According to r²SCAN+rVV10, Ni1 V2 (space group #69) has a unit cell volume of 144.4 Å³ and a number of atoms in the cell of 12.